C₃Si₅ (R3m, No. 160)
functional: r²SCAN
volume of the conventional unit cell (hexagonal axes, 24 atoms): 290.1 Å³
volume per atom: 12.09 Å³

Sc₆HfAl (P4/mmm, No. 123)
functional: r²SCAN
unit cell volume: 185.0 Å³
number of formula units Z: 1

Sr2CuZn2Sb3 (P63/mmc)
functional: r2SCAN+rVV10
unit cell volume (16 atoms): 421.6 Å³

AlPO₂S₂ (P4₂/m, No. 84)
functional: r2SCAN+rVV10
volume of the unit cell (Z = 4): 463.0 Å³

La2FeN3 (Immm)
functional: r²SCAN
volume of the unit cell (Z = 2): 179.2 Å³

GeSnO₃ (Amm2, No. 38)
functional: GGA-PBE
volume of the unit cell: 139.0 Å³
number of atoms in the cell: 10

SnGeF₆ (P3, No. 143)
functional: r²SCAN
cell volume (8 atoms): 115.8 Å³

C15 NbCo₂
functional: GGA-PBEsol
unit cell volume: 293.8 Å³
number of formula units Z: 8

Na₂Pb₃PaSe₆ (C2/m, No. 12)
functional: r2SCAN+rVV10
volume of the unit cell (Z = 2): 663.1 Å³
volume per atom: 27.63 Å³

HfTaC2 (P4/mmm)
functional: PET-OMAD-S (machine-learned potential)
unit cell volume: 46.00 Å³
number of formula units Z: 1

Mg₂HgS₃ (Cc, No. 9)
functional: r2SCAN+rVV10
volume of the unit cell (24 atoms): 562.3 Å³

RbPbIO6 (P6322)
functional: r2SCAN+rVV10
cell volume (18 atoms): 315.9 Å³